Calculated properties

crystal; space group; functional; remark; result
trigonal Ca2CoO3; P-3m1; PBEsol; -; "volume of the conventional unit cell 70.51 Å³; number of atoms in the cell 6"
cassiterite (O2Sn); -; PBE; -; unit cell volume (6 atoms) 78.12 Å³
cubic double perovskite AlO6Sr2Ta; -; SevenNet-0 (machine-learned potential); -; "cell volume 486.0 Å³; number of atoms in the cell 40"
tetragonal CaPdTe; I41md; PET-OMAD-S (machine-learned potential); -; "cell volume V (Z = 4) 294.5 Å³; volume per atom 24.54 Å³"
rhombohedral Al2NP; R3m; PBEsol; -; unit cell volume (hexagonal axes, Z = 3) 179.4 Å³
BaAu4Sn; C2/m; r²SCAN; -; "unit cell volume (Z = 4) 579.8 Å³; volume per atom 24.16 Å³"
orthorhombic Au8TaTi; Cmmm; SOGGA; -; "unit cell volume (Z = 2) 332.7 Å³; volume per atom 16.64 Å³"
cubic Fe15Si9Ti4V4; F-43m; r²SCAN; -; "conventional cell volume 1463 Å³; number of atoms in the cell 128; volume per atom 11.43 Å³"
tetragonal GeLaPRu2; I4mm; vdW-DF-C09; -; "unit cell volume 176.1 Å³; number of atoms in the cell 10"
orthorhombic O5V2; Fdd2; r²SCAN; -; unit cell volume (Z = 8) 1118 Å³
hexagonal HfTe; P-6m2; LDA; -; unit cell volume (Z = 1) 44.47 Å³
tetragonal AlInN2; P-4m2; MACE-MPA-0 (machine-learned potential); -; "unit cell volume 51.74 Å³; number of formula units Z 1; volume per atom 12.93 Å³"
NaGaO2; R-3m; MACE-MPA-0 (machine-learned potential); -; "unit cell volume (hexagonal axes, 12 atoms) 152.7 Å³; volume per atom 12.73 Å³"
triclinic C4H10I3NZr; P-1; r2SCAN+rVV10; -; "volume of the conventional unit cell (38 atoms) 554.8 Å³; volume per atom 14.60 Å³"
tetragonal Bi2Ga4PSb; I-42m; r²SCAN; -; "unit cell volume 445.5 Å³; number of formula units Z 2"
CeSiO4; I41/amd; PBEsol; -; "unit-cell volume (24 atoms) 303.0 Å³; volume per atom 12.63 Å³"
WTiCN; R3m; AM05; -; "volume of the conventional unit cell (hexagonal axes) 118.1 Å³; number of atoms in the cell 12; volume per atom 9.841 Å³"
monoclinic AsGa2In2N3; Cm; PET-OMat-S (machine-learned potential); -; "unit cell volume (16 atoms) 265.3 Å³; volume per atom 16.58 Å³"
trigonal C2NbSi; P3m1; PET-OMAD-S (machine-learned potential); -; "unit cell volume (12 atoms) 146.3 Å³; volume per atom 12.19 Å³"
tetragonal NbS5Ta; I4mm; MACE-MPA-0 (machine-learned potential); -; volume of the unit cell (Z = 2) 490.8 Å³
tetragonal AgAsSiZr; P4/nmm; PBEsol; -; "conventional cell volume 138.6 Å³; number of formula units Z 2"
trigonal InTeTl; P3m1; r2SCAN+rVV10; -; unit cell volume (Z = 1) 98.34 Å³
orthorhombic BaMg2S2Se; Immm; HSE06; -; unit-cell volume (12 atoms) 288.9 Å³
orthorhombic HfN3Zr2; Immm; PBE; -; conventional cell volume (Z = 2) 144.3 Å³
AgBrF3; P1; r2SCAN+rVV10; -; unit cell volume (Z = 2) 175.9 Å³
alpha-Dy2S3; -; BEEF-vdW; -; unit cell volume (20 atoms) 436.2 Å³
BeCuGaSe3; Cc; HSE06; -; conventional cell volume (Z = 4) 487.4 Å³
monoclinic AuBr2Cl2Na5; C2/m; HSE06; -; "unit cell volume 507.9 Å³; number of atoms in the cell 20; volume per atom 25.39 Å³"
trigonal CdS2Zn; P3m1; PBE; -; cell volume (4 atoms) 92.06 Å³
hexagonal Mo2ReS8W; P-6m2; GFN1-xTB (tight binding); doubtful: it relaxed to a cell whose proportions differ from the given one's by over 8%; cell volume V (12 atoms) 209.4 Å³
orthorhombic AlAu6Ba2Ge; Immm; r²SCAN; -; "volume of the unit cell 503.2 Å³; number of atoms in the cell 20"
monoclinic CMoSi2TaY2; Cm; HSE06; -; "unit cell volume 251.5 Å³; number of atoms in the cell 14"